WCl4 (C2/m) by r2SCAN+rVV10 -> μ_spin(W) 0.00 μB